Calculated properties

Compound & Space group & Theory & Result \\
\hline
TiNb$_5$Ni$_6$ & Immm & DFT (r2SCAN) & unit-cell volume (Z = 2) 337.0 Å³; volume per atom 14.04 Å³ \\
Nb$_2$CrB$_6$ & P6/mmm & DFT (r2SCAN) & cell volume V (9 atoms) 79.38 Å³ \\
ScGa$_{11}$Ge$_6$O$_{30}$ & P1 & MACE-MPA-0 (machine-learned potential) & cell volume V 555.6 Å³; number of atoms in the cell 48 \\
Gd$_3$Fe$_4$Ge$_4$ & Immm & PBE+U & cell volume V (Z = 2) 393.4 Å³ \\
divanadium pentoxide (V$_2$O$_5$) & Fdd2 & DFT (r2SCAN) & unit cell volume 1030 Å³; number of atoms in the cell 56 \\
Y2PdN2 & I4/mmm & DFT (r2SCAN) & conventional cell volume (10 atoms) 150.9 Å³ \\
Ca5(PO4)3F & P63/m & vdW-DF-cx & volume of the unit cell (42 atoms) 520.0 Å³ \\
Ta$_3$Ni$_3$Ge$_2$Si & P-6 & DFT-PBE & unit cell volume (Z = 1) 127.8 Å³ \\
YSc$_2$Al$_3$ & P4/mmm & DFT (r2SCAN) & volume of the conventional unit cell 123.2 Å³; number of atoms in the cell 6 \\
Rb$_6$OCl$_4$ & R-3c & r2SCAN+rVV10 & unit cell volume (hexagonal axes, Z = 6) 2112 Å³; volume per atom 32.00 Å³ \\
cubic strontium titanium trioxide & Pm-3m & mBEEF & unit-cell volume (5 atoms) 60.10 Å³ \\
Ag$_3$Al & Cmmm & DFT (r2SCAN) & volume of the unit cell (8 atoms) 133.8 Å³ \\
SnGe$_5$ & C2/m & DFT-PBE & unit cell volume 620.9 Å³; number of atoms in the cell 24; volume per atom 25.87 Å³ \\
SrYZn$_2$Ga$_2$ & P-3m1 & MACE-MPA-0 (machine-learned potential) & volume of the unit cell 136.1 Å³; number of formula units Z 1; volume per atom 22.69 Å³ \\
HfTiGe & I4/mmm & MS-PBEl & unit cell volume (Z = 4) 210.4 Å³ \\
α-molybdenum diboride & P6/mmm & DFT (LDA) & unit cell volume (3 atoms) 25.42 Å³ \\